Calculated properties

| Compound | Symmetry | System | Method | Result |
|---|---|---|---|---|
| ZnInAlTeSe3 | P1, triclinic | temperature: 600 K | r²SCAN+rVV10 | cubic forces at classical thermal displacements percent of harmonic 26; four phonon percent of heat carrying phonons scattering 15; tunnelling percent of conductivity 3 |
| CaMnGe2O7 | C2, monoclinic | - | r²SCAN+U | mean electron effective mass 1.40 electron masses |